According to r2SCAN, tetragonal InNiCo2C in P4/mmm has a σ_abs/V for a small spherical nanoparticle in water at λ = 400–700 nm of 17 μm²/μm³ and a σ_abs/V for a small spherical nanoparticle in water at λ = 700–1350 nm of 4.8 μm²/μm³.
According to r2SCAN, C15 Laves phase Pd2Ba has a mean atomic volume of 21.4 Å³ per atom.
According to r2SCAN, Ta11In4 in P2/m has a volumetric mass density of 14.49 g/cm³, a cohesive energy of 6.43 eV/atom and a total DOS at the Fermi energy of 0.56 per eV per atom.
At the DD-r2SCANH level, triclinic CH8N4O4S in P-1 (under 0.5 GPa pressure) shows a calculated bandgap energy of 9.50 eV.